Q: What does DFT-r2SCAN give for Ir1 O7 Pr3 in Cmcm?
A: The magnitude of the Ir spin magnetic moment with spin-orbit coupling, excluding 4f moments is 0.75 μ_B.